DFT results

Calculations on the manganese 2p core state in intermetallic MnRh4Zn5 (space group C2/m, no. 12) (reference: ferromagnetic MnP, in space group 62) with r²SCAN yield an E_B referred to the Fermi level of 638.80 eV, a ΔBE of 0.10 eV, a core-level shift in the initial-state approximation of -0.75 eV and a relaxation contribution to the binding energy shift of 0.85 eV.
With r²SCAN, we obtain for TiSi5C6 (space group P3m1, no. 156) a lowest zone-center optical phonon frequency (negative if imaginary) of 85.84 cm⁻¹.